Calculated properties

[r2SCAN+rVV10] Fe₂SeS [P4mm]: C11 = 80.6 GPa, C12 = 36.1 GPa, C13 = 14.9 GPa, C33 = 28.9 GPa, C44 = 13.6 GPa, C66 = 49.9 GPa
[r2SCAN+rVV10] Tl₅Pb₂Cd₆Te₅F₁₁ [P-4m2], spin-restricted: calculated min. direct gap = 1.68 eV
[r2SCAN] strontium orthosilicate (Sr₂SiO₄) [P2₁/m] (remark: has imaginary modes; without LO-TO splitting): highest phonon wavenumber at q = 0 (without LO–TO splitting) = 969 cm⁻¹
[r2SCAN+U and HSE06] alpha-MnB₂O₄: wavenumber ν̃ of the most intense IR line = 841 cm⁻¹, intensity of the strongest IR band = 894 km/mol, infrared intensity sum = 6649 km/mol, highest longitudinal-optic (LO) polar mode frequency = 1212 cm⁻¹
[r2SCAN+rVV10] platinum disulfide (PtS₂) [R-3m] (remark: has imaginary modes): phonon ω_min (imaginary modes negative) = -16 cm⁻¹, phonon cut-off frequency ν_max = 364 cm⁻¹
[r2SCAN] CeCoSi [Pnma] (remark: the magnetic order is undecided): total magnetic moment per atom = 0.3 μ_B/atom
[r2SCAN shifted to the HSE06 gap+SOC] Ag3Sc3HfTe8 [R-3m]: calculated absorption edge offset above Eg = 0.67 eV, direct-transition absorption onset at α = 10 × 10⁴ cm⁻¹ = 1.71 eV, α at 589 nm (direct transitions only) = 31 per μm, ideal PCE at 0.5 μm absorber thickness (direct transitions only) = 9.1 %
[r2SCAN+U] Sr₃CoPtO₆ [C2/c]: ΘCW = -1.7 K